{"compound": "La4O3N", "space_group": "Pm-3m", "method": "r²SCAN", "lowest principal plasma energy [eV]": 5.57, "ω_p,mid/ω_p,max (principal values)": 1, "solar absorptance of a flat surface [%]": 31, "luminous transmittance in daylight (10 nm film) [%]": 82, "localized surface plasmon resonance quality factor −ε_1/ε_2 at 633 nm": 2.44, "633 nm reflectivity [%]": 73}
{"compound": "Sr2NbO4", "space_group": "I4/mmm", "system": "wavelength: 633, thickness: 10", "method": "PBEsol", "lowest principal plasma energy [eV]": 1.18, "ω_p,mid/ω_p,max (principal values)": 1, "photon-energy span of the optically clear window above the lowest-lying plasmon mode [eV]": 0.34, "633 nm reflectivity [%]": 7, "localized surface plasmon resonance quality factor −ε_1/ε_2 at 633 nm": 0.00, "CIELAB L*": 33}
{"compound": "CuZnS2", "space_group": "I-42d", "method": "r²SCAN", "lowest principal plasma energy [eV]": 3.43, "ω_p,mid/ω_p,max (principal values)": 0.87, "solar absorptance of a flat surface [%]": 52, "luminous transmittance in daylight (10 nm film) [%]": 90, "localized surface plasmon resonance quality factor −ε_1/ε_2 at 633 nm": 0.04, "633 nm reflectivity [%]": 18}
{"compound": "LiCu2ZnTe4", "space_group": "I-42m", "method": "r²SCAN+rVV10", "lowest principal plasma energy [eV]": 3.46, "ω_p,mid/ω_p,max (principal values)": 1, "solar absorptance of a flat surface [%]": 47, "luminous transmittance in daylight (10 nm film) [%]": 81, "localized surface plasmon resonance quality factor −ε_1/ε_2 at 633 nm": 0.65, "633 nm reflectivity [%]": 40}
{"compound": "Al2WCN2", "space_group": "R3m", "method": "r²SCAN", "lowest principal plasma energy [eV]": 0.04, "ω_p,mid/ω_p,max (principal values)": 1, "solar absorptance of a flat surface [%]": 68, "luminous transmittance in daylight (200 nm film) [%]": 4, "localized surface plasmon resonance quality factor −ε_1/ε_2 at 555 nm": 0.00, "555 nm reflectivity [%]": 25}
{"compound": "Al11Se16", "space_group": "P-4m2", "method": "r²SCAN", "lowest principal plasma energy [eV]": 2.05, "ω_p,mid/ω_p,max (principal values)": 1, "solar absorptance of a flat surface [%]": 78, "luminous transmittance in daylight (10 nm film) [%]": 88, "localized surface plasmon resonance quality factor −ε_1/ε_2 at 633 nm": 0.00, "633 nm reflectivity [%]": 18}
{"compound": "Sc12Co5Al", "space_group": "Immm", "system": "wavelength: 633, thickness: 10", "method": "PBEsol", "lowest principal plasma energy [eV]": 1.30, "ω_p,mid/ω_p,max (principal values)": 0.88, "633 nm reflectivity [%]": 57, "localized surface plasmon resonance quality factor −ε_1/ε_2 at 633 nm": 0.06, "CIELAB L*": 80, "CIELAB a*": 0.00}
{"compound": "Ca3Sc2S5", "space_group": "C2/m", "method": "r²SCAN", "lowest principal plasma energy [eV]": 2.60, "ω_p,mid/ω_p,max (principal values)": 0.83, "solar absorptance of a flat surface [%]": 62, "luminous transmittance in daylight (200 nm film) [%]": 11, "localized surface plasmon resonance quality factor −ε_1/ε_2 at 555 nm": 0.00, "555 nm reflectivity [%]": 8}
{"compound": "SnBi3Sb6", "space_group": "R3m", "system": "wavelength: 633, thickness: 10", "method": "r²SCAN+rVV10", "lowest principal plasma energy [eV]": 2.63, "ω_p,mid/ω_p,max (principal values)": 1, "633 nm reflectivity [%]": 71, "localized surface plasmon resonance quality factor −ε_1/ε_2 at 633 nm": 0.16, "CIELAB L*": 90, "CIELAB a*": -2}